Computed values

[r2SCAN] tungsten bronze sodium barium niobate (P4bm, no. 100): energy offset between the first and second valence bands = 0.00 eV
[r2SCAN, from the optical spectrum] tetragonal Si12C13P (I-4, no. 82): Drude plasma energy ħω_p = 3.33 eV
[r2SCAN] hexagonal ZnCuTi (P-62m, no. 189): reflectivity at 450 nm = 53 %, reflectivity at 550 nm = 58 %, reflectivity at 633 nm = 60 %, reflectivity at 650 nm = 60 %
[r2SCAN] NaAuF4 (I4/mcm): calculated band-gap energy = 2.6 eV